Calculated properties

At the PBEsol level, Co3Fe2Ga (space group C2/m, No. 12) shows a unit cell volume of 133.8 Å³, a number of formula units Z of 2 and a volume per atom of 11.15 Å³. According to r2SCAN, ZrSn2O6 (space group Pbcn) has a unit cell volume of 435.6 Å³ and a number of formula units Z of 4. According to HSE06+D3, Bi2Sb2Se3Te3 (space group R3m, No. 160) has a unit cell volume (hexagonal axes, 30 atoms) of 862.2 Å³. At the PET-MAD-S 1.6 (machine-learned potential) level, Bi2PbTe4 (space group I-4m2, No. 119) shows a unit cell volume of 513.2 Å³ and a number of atoms in the cell of 14. At the r2SCAN level, Pd4ZnAl3 (space group R-3m) shows a unit cell volume (hexagonal axes) of 339.4 Å³, a number of formula units Z of 3 and a volume per atom of 14.14 Å³. According to PET-OMat-S (machine-learned potential), GeSi (space group R3m, No. 160) has a unit cell volume (hexagonal axes) of 526.8 Å³, a number of formula units Z of 12 and a volume per atom of 21.95 Å³. At the MACE-MPA-0 (machine-learned potential) level, dreyerite (BiO4V) shows a unit cell volume (Z = 4) of 355.4 Å³. According to r²SCAN+rVV10, IrSbSm (space group Pnma, No. 62) has a unit cell volume of 259.9 Å³ and a number of formula units Z of 4. At the r2SCAN level, La2PtSn2 (space group C2/m, No. 12) shows a unit cell volume (20 atoms) of 550.2 Å³. At the LDA level, GaMoNi2 (space group P4/mmm, No. 123) shows a unit cell volume (4 atoms) of 47.74 Å³. At the PBEsol level, AlAs3Ga2 (space group Imm2, No. 44) shows a unit cell volume of 276.1 Å³ and a number of formula units Z of 2. At the PBEsol level, Sr2MgWO6 (space group Fm-3m) shows a unit cell volume (Z = 4) of 489.5 Å³.